- In2 O1 S5 Si2 (Cm, no. 8): HSE06 computed band gap 2.01 eV
- NaIn2NpBr6 (R3): r²SCAN+U field gradient Vzz (Na) 0.168 ×10²¹ V/m², field gradient's asymmetry (Na) 0.00, quadrupole coupling size (Na) 0.422 MHz, highest NQR line (Na) 0.211 MHz